Simulation summary

As2BaO8Sc (C2/m, No. 12) by r²SCAN -> resistivity times mean free path along worst axis 320 ×10⁻¹⁶ Ω m², spin polarisation of current -100 %
Au3In4Sn2 (P-3m1, No. 164), neutral Sn interstitial (Sn_i), supercell size: 36 atoms by SOGGA -> density of states within about 0.4 eV of the Fermi level 0.360 states/eV per atom
Al2Fe5 (R-3m, No. 166) by PBEsol -> resistivity at 300 K 14 μΩ cm
Ca4O3F2 (C2/m) by r²SCAN -> vibrational free energy (50 K) 53 meV/atom, vibrational free energy (100 K) 51 meV/atom, vibrational free energy (200 K) 42 meV/atom, vibrational free energy (298 K) 25 meV/atom, vibrational free energy (600 K) -68 meV/atom, vibrational free energy (1000 K) -250 meV/atom
CoInLa3S7 (P6_3, No. 173), at T = 300 K by r²SCAN -> lattice thermal conductivity (a) 0.87 W/(m K), lattice thermal conductivity (b) 0.87 W/(m K), lattice thermal conductivity (c) 1.4 W/(m K)
B2BaC2 (I4/mcm, No. 140), at T = 600 K by r²SCAN -> lattice thermal conductivity within one 100 nm grain (a) 18 W/(m K), lattice thermal conductivity within one 100 nm grain (b) 18 W/(m K), lattice thermal conductivity within one 100 nm grain (c) 4.1 W/(m K)
Al2MgNi3 (P4/mmm, No. 123) by r²SCAN -> states at the Fermi level 0.48 per eV per atom
a-Ge3Si3Se4 by r2SCAN+rVV10 (remark: a learned potential made the glass) -> electronic dielectric constant 9.90, static dielectric constant 13.8
ZnGeAsP (I212121) by r²SCAN -> electron density of states mass 0.48 m_e, effective density of conduction states at 300 K 8.3e+18 per cm³, distance to the next conduction band 0.06 eV, hole mass 0.37 m_e, hole density of states mass 0.65 m_e, effective density of valence states at 300 K 1.3e+19 per cm³
Y2Ni3Ga (P63/mmc) by r²SCAN -> bulk modulus 116 GPa
Co5Ta3 (Cmmm, No. 65) by PET-OMat-S (machine-learned potential) -> lowest optical phonon at the zone centre (negative if imaginary) 83.67 cm⁻¹
C3N3RhSr3 (P6_3/m, No. 176) by r²SCAN -> lattice thermal conductivity along a at 300 K by the Boltzmann equation in r2SCAN 1.46 W/(m K), lattice thermal conductivity along b at 300 K by the Boltzmann equation in r2SCAN 1.46 W/(m K), lattice thermal conductivity along c at 300 K by the Boltzmann equation in r2SCAN 2.49 W/(m K), free path beyond which half of the heat is carried at 300 K by the Boltzmann equation in r2SCAN 26.5 nm, mean lattice thermal conductivity with one isotope of each element at 300 K by the Boltzmann equation in r2SCAN 1.81 W/(m K), share of the heat-carrying phonons' scattering that is by four-phonon collisions at 300 K by the Boltzmann equation in r2SCAN 27.6 %